Calculated properties

| Formula | Symmetry | System | Method | Result |
|---|---|---|---|---|
| Lu2AsTe | P-3m1 | - | HISS+SOC | D(E) averaged from about 0.4 eV below to about 0.4 eV above EF 0.320 states/eV per atom |
| Hf2YN3 | C2/m | B_N defect (site 1 of 2), 1-in-15 replacement | r2SCAN | D(E) averaged from about 0.4 eV below to about 0.4 eV above EF 0.213 states/eV per atom |
| In2Rh3Ti | P4/mmm | - | HSE06 | D(E) averaged from about 0.4 eV below to about 0.4 eV above EF 0.306 states/eV per atom |
| Mg4IrCu | I422 | Pb substituting for Mg, 1 in 32 | HSE06 | D(E) averaged from about 0.4 eV below to about 0.4 eV above EF 0.234 states/eV per atom |
| La2Sc4InGa5 | I4/mmm | - | r2SCAN+SOC | D(E) averaged from about 0.4 eV below to about 0.4 eV above EF 0.544 states/eV per atom; mixing enthalpy with respect to P4/mmm LaSc2In3 and P4/mmm LaSc2Ga3 13.89 meV per atom |
| Zn10Cu2La | P-1 | neutral V_Cu defect, periodic cell with 26 atoms | BEEF-vdW | D(E) averaged from about 0.4 eV below to about 0.4 eV above EF 0.379 states/eV per atom |
| PtV4 | R-3m | - | WC | D(E) averaged from about 0.4 eV below to about 0.4 eV above EF 1.123 states/eV per atom |
| AgCo3 | Pmmn | - | HSE06 | D(E) averaged from about 0.4 eV below to about 0.4 eV above EF 0.259 states/eV per atom; electron spin polarization in an energy window around EF -2.88 %; maximum local spin moment 2.324 μ_B |
| ordered Sn0.25Ge1.75C | P3m1 | +1% [11-20] uniaxial strain, lateral dimensions fixed | HSE06 | D(E) averaged from about 0.4 eV below to about 0.4 eV above EF 0.111 states/eV per atom; E(ε) − E(0) 1.021 meV per atom; uniaxial stress σ (positive in tension) 1.971 GPa |
| W2NbTiC3 | P2/m | 2/2 superlattice | PBEsol | D(E) averaged from about 0.4 eV below to about 0.4 eV above EF 0.325 states/eV per atom |
| TaCaO2 | C2/m | - | PBEsol | D(E) averaged from about 0.4 eV below to about 0.4 eV above EF 0.278 states/eV per atom; largest normal-mode wavenumber at the simulation cell's Brillouin-zone center 484.6 cm⁻¹ |
| ordered Ta2.75Nb0.25Cr | Pm-3m | under uniaxial strain of +2% in the [111] direction | MS-B86bl | D(E) averaged from about 0.4 eV below to about 0.4 eV above EF 1.211 states/eV per atom |